Computed values

CaMg2SbAs in P3m1 by r2SCAN+rVV10 => isochoric heat capacity (50 K) 34.0 J/(mol K), isochoric heat capacity (100 K) 76.5 J/(mol K), isochoric heat capacity (200 K) 108.0 J/(mol K), isochoric heat capacity (298 K) 116.5 J/(mol K), isochoric heat capacity (600 K) 122.5 J/(mol K), isochoric heat capacity (1000 K) 124.0 J/(mol K)
Pt2Te in C2/m by r2SCAN => energy above hull 75 meV/atom, cohesive energy 4.72 eV/atom, states at Fermi level 0.43 per eV per atom, unenhanced Sommerfeld coefficient 3.06 mJ/(mol K²), density 14.82 g/cm³, formation energy with spin-orbit coupling -0.127 eV/atom
GeSb2Se6 in P-1 by PET-MAD, harmonic, at constant volume, on a structure that the potential relaxed and DFT didn't => harmonic heat capacity at 298 K by a learned potential 216.0 J/(mol K)
BaAu2As2 in C2/m by r2SCAN => energy above hull 74 meV/atom, cohesive energy 3.53 eV/atom, states at Fermi level 0.41 per eV per atom, unenhanced Sommerfeld coefficient 4.85 mJ/(mol K²), density 9.27 g/cm³, formation energy with spin-orbit coupling -0.606 eV/atom